Computed values

MgZnScAlSe5 in R3m was studied in optB86b-vdW, where its magnetic moment equals 0.00 μB per formula unit.